Calculated properties

Q: What does r²SCAN+D4 give for SiIF5 [Cm]?
A: The magnetic moment is 0.00 μ_B/atom.